We ran DFT-r2SCAN on ZrBeHg (Cmcm) and found that its imaginary part of the interband dielectric function at 0.5 eV is 27, its imaginary part of the interband dielectric function at 0.75 eV is 23, its imaginary part of the interband dielectric function at 1 eV is 24, its imaginary part of the interband dielectric function at 1.25 eV is 29, its imaginary part of the interband dielectric function at 1.5 eV is 31 and its imaginary part of the interband dielectric function at 2 eV is 40.